Calculated properties

Q: What does r2SCAN meta-GGA give for Zn₃Ir₃Mg₂ in Amm2, orthorhombic?
A: The real part of the dielectric function at 633 nm is -5.2 and the ε2 at 633 nm is 15.